Calculated properties

When beta-NaAlO₂ is calculated with DFT (r2SCAN), the atomic volume is 12.3 Å³/atom.
When TlAgReCl₆ (space group P-31c, #163) is calculated with r2SCAN+rVV10, the atomic volume is 28.1 Å³/atom.